Computed values

At the a dielectric-dependent hybrid with spin–orbit coupling level, YAl<sub>0.5</sub>Sc<sub>0.5</sub>O<sub>3</sub>/KTa<sub>0.25</sub>Sb<sub>0.75</sub>O<sub>3</sub> (substrate: SrTiO<sub>3</sub>(001)) shows a hole barrier from the first layer into the second of 0.655 eV, a calculated first layer's gap of 6.756 eV and a calculated second layer's gap of 3.582 eV. According to a dielectric-dependent hybrid with spin–orbit coupling, β-Al0.75In0.5Ga0.75O3/β-(Al0.25Ga0.75)2O3 (substrate: β-(Al0.25Ga0.75)2O3(001)) (remark: this method failed a lab check: barrier for holes) has a hole barrier from the first layer into the second of 0.167 eV. According to a dielectric-dependent hybrid with spin–orbit coupling, strontium stannate/calcium zirconate (substrate: PrScO<sub>3</sub>(001)) has a hole barrier from the first layer into the second of -0.201 eV, a calculated first layer's gap of 4.331 eV and a calculated second layer's gap of 6.118 eV. According to HSE06 with spin–orbit coupling, AlGaN (Al fraction 0.625)/AlGaN (Al fraction 0.375) (substrate: Al<sub>0.625</sub>Ga<sub>0.375</sub>N(0001)) (remark: this method failed a lab check: barrier for holes) has a hole barrier from the first layer into the second of -0.194 eV. At the a dielectric-dependent hybrid with spin–orbit coupling level, calcium stannate/potassium niobate (substrate: PrScO<sub>3</sub>(001)) shows a hole barrier from the first layer into the second of -0.864 eV, a calculated first layer's gap of 4.611 eV and a calculated second layer's gap of 2.821 eV. According to HSE06 with spin–orbit coupling, AlGaN (Al fraction 0.1875)/In<sub>0.125</sub>Al<sub>0.625</sub>Ga<sub>0.25</sub>N (substrate: Al<sub>0.1875</sub>Ga<sub>0.8125</sub>N(0001)) (remark: this method failed a lab check: barrier for holes) has a hole barrier from the first layer into the second of 0.127 eV. According to a dielectric-dependent hybrid with spin–orbit coupling, β-(Al0.125Ga0.875)2O3/β-(In0.125Ga0.875)2O3 (substrate: β-(Al0.125Ga0.875)2O3(−201)) (remark: this method failed a lab check: barrier for holes) has a hole barrier from the first layer into the second of -0.160 eV. At the a dielectric-dependent hybrid with spin–orbit coupling level, bismuth scandate/lanthanum scandate (substrate: LaScO<sub>3</sub>(001)) shows a hole barrier from the first layer into the second of 0.878 eV, a calculated first layer's gap of 3.47 eV and a calculated second layer's gap of 6.17 eV.